| compound | symmetry | theory | remark | energy of mixing ΔE_mix (reference states: MnAlGe and MnAlSi, both in space group P4/nmm) [meV atom⁻¹] |
|---|---|---|---|---|
| Mn2Al2SiGe | No. 74 | DFT-LDA | doubtful: it includes the strain energy of another functional's geometry | 6.256 |